DFT results

Formula, Space group, Functional, Remark, Result
orthorhombic CsI3, "Pnma, #62", r2SCAN+rVV10, -, unit cell volume (Z = 4) 743.0 Å³; volume per atom 46.44 Å³
monoclinic MgCdZn2Se4, "Cm, #8", PBEsol, -, unit cell volume 394.3 Å³; number of formula units Z 2
rhombohedral Y6NbO12, "R-3, #148", MACE-MPA-0 (machine-learned potential), -, unit cell volume (hexagonal axes) 797.7 Å³; number of formula units Z 3
high-temperature LiBH4, -, r2SCAN, -, unit cell volume (12 atoms) 109.7 Å³
monoclinic CsInZrF6, "C2, #5", optB88-vdW, doubtful: it relaxed to a cell whose proportions differ from the given one's by over 8%, unit cell volume 412.5 Å³; number of formula units Z 2; volume per atom 22.92 Å³
rhombohedral Hg2In2S, "R-3m, #166", r2SCAN+rVV10, -, "unit cell volume (hexagonal axes, Z = 3) 360.3 Å³"
monoclinic NbSBr2, "C2, #5", PET-OMAD-S+D3(BJ) (machine-learned potential), doubtful: it relaxed to a cell whose proportions differ from the given one's by over 8%, unit cell volume (16 atoms) 380.4 Å³
W2IrPt, Pmm2, r2SCAN, -, unit cell volume (Z = 1) 60.40 Å³